Computed values

Cl6 Pu1 Tl1 (R-3, no. 148) / r2SCAN+rVV10 shifted to the HSE06 gap / refractive index in the long-wavelength limit: 2.45 / high-frequency dielectric constant: 6.02 / real part of the complex refractive index at 589 nm: 2.08 / Δn(λ → ∞): 0.021 / birefringence value (Δn) at λ = 589 nm: 0.066 / energy at which direct absorption first reaches 1 per micrometre: 0.61 eV
AlGeO3 (P-31m) / DFT (r2SCAN) / average energy of the polar longitudinal-optic modes: 86 meV